DFT results

r2SCAN predicts that orthorhombic Y4Ti2Nb2O15 (space group Imm2, no. 44) has a largest electronic linear electro-optic coefficient r^el of 1.44 pm/V. r2SCAN and r2SCAN+rVV10 gives rhombohedral Pb5I2F8 (space group R3m, no. 160) a largest electronic linear electro-optic coefficient r^el of 0.99 pm/V. r2SCAN gives monoclinic InVO2(SeO3)2 (space group Pm, no. 6) a largest electronic linear electro-optic coefficient r^el of 2.77 pm/V.